DFT results

MACE-MPA-0 (machine-learned potential) run on Al15Ag2NiTi3 (Cm, no. 8) finished: unit cell volume = 678.8 Å³, number of formula units Z = 2
WC run on AlInN2 (P3m1, no. 156) finished: unit cell volume = 52.24 Å³, number of formula units Z = 1
SevenNet-0 (machine-learned potential) run on W2MoTa (F-43m, no. 216) finished: conventional cell volume (16 atoms) = 264.6 Å³
WC run on Co2GeSi (P21, no. 4) finished: volume of the unit cell = 91.30 Å³, number of atoms in the cell = 8
r2SCAN run on Sr5Ge2Bi (I4/mcm, no. 140) finished: cell volume = 1099 Å³, number of formula units Z = 4
LDA run on Cu3Pt2 (P-3m1, no. 164) finished: unit cell volume = 71.61 Å³, number of formula units Z = 1, volume per atom = 14.32 Å³
r2SCAN run on Tm2HoNa3S6 (C2/m, no. 12) finished: cell volume V = 528.7 Å³, number of formula units Z = 2, volume per atom = 22.03 Å³
r2SCAN run on AlSc2YS6 (R3, no. 146) finished: unit cell volume (hexagonal axes, 30 atoms) = 635.7 Å³, volume per atom = 21.19 Å³
HSE06 run on PbSrSSe (R3m, no. 160) finished: volume of the conventional unit cell (hexagonal axes, 12 atoms) = 344.6 Å³
PET-MAD-S 1.6 (machine-learned potential) run on In2Bi2AgAu3 (Pmmm, no. 47) (remark: doubtful: it relaxed to a cell whose proportions differ from the given one's by over 8%) finished: unit cell volume (8 atoms) = 180.8 Å³
MACE-MPA-0+D3(BJ) (machine-learned potential) run on Ga3NP2 (Imm2, no. 44) finished: unit cell volume = 202.0 Å³, number of atoms in the cell = 12, volume per atom = 16.83 Å³
r2SCAN run on AgCo2 (I4/mmm, no. 139) (remark: doubtful: it relaxed to a cell whose proportions differ from the given one's by over 8%) finished: unit-cell volume = 79.44 Å³, number of atoms in the cell = 6